formula  space group  method  result
Zr5Rh3  P63/mcm  DFT-r2SCAN  superconducting gap 1.3 meV; gap spread 50 %; London penetration depth 100 nm; coherence length 19 nm; Sommerfeld coefficient with phonon enhancement 35 mJ/(K² mol of formula units); states of both spins at Fermi level 0.83 per eV per atom
InTe  Fm-3m  DFT-r2SCAN  superconducting gap 0.53 meV; gap spread 28 %; London penetration depth 40 nm; coherence length 240 nm; Sommerfeld coefficient with phonon enhancement 3.7 mJ/(K² mol of formula units); states of both spins at Fermi level 0.44 per eV per atom
AlB2-type TaB2  P6/mmm  DFT-r2SCAN  superconducting gap 2.5 meV; gap spread 48 %; London penetration depth 31 nm; coherence length 39 nm; Sommerfeld coefficient with phonon enhancement 4.6 mJ/(K² mol of formula units); states of both spins at Fermi level 0.31 per eV per atom
Ba2Ga7Sn  P-4m2  PBEsol + SOC  superconducting gap 0.033 meV; London penetration depth 46 nm; coherence length 4200 nm; Sommerfeld coefficient with phonon enhancement 8.8 mJ/(K² mol of formula units); states of both spins at Fermi level 0.27 per eV per atom; plasma energy 5.1 eV